DFT results

Q: What does r2SCAN with HSE06 band edges give for In substituting for Cd (InCd) in GaCd2AgS4 [No. 121] (in the growth that favours it most)?
A: The formation energy for EF in the middle of the band gap is -0.08 eV.

Q: What does r2SCAN with HSE06 band edges give for N on S's site in MgCd2S3 [Imm2] (site 2b at 0 0.5 0.27, in the growth that favours it most) (remark: further charges may be stable)?
A: The formation energy for EF in the middle of the band gap is 2.78 eV.

Task: estimate the r2SCAN+rVV10 with HSE06 band edges result for Mg substituting for Pr (MgPr) in ErPrH2Cl4 [No. 187] (in equilibrium with the phases into which the crystal would decompose) (remark: further charges may be stable).
Answer: formation energy for EF in the middle of the band gap 2.52 eV

Q: What does r2SCAN+rVV10 with HSE06 band edges give for Br on S's site in GaS [R-3m] (in the growth that favours it most) (remark: further charges may be stable)?
A: The formation energy for EF in the middle of the band gap is 1.08 eV.